Simulation summary

SnTe0.233As0.767 (space group Fm-3m), random alloy | r2SCAN+rVV10 (remark: The cell didn't keep the structure that is given, since the atoms of one kind of site moved 0.17 Å together and it was strained by 5%, so its values are those of a distorted form) | avg. interatomic distance for bonded Sn–Te pairs: 3.10 angstrom | avg. interatomic distance for bonded Sn–As pairs: 2.95 angstrom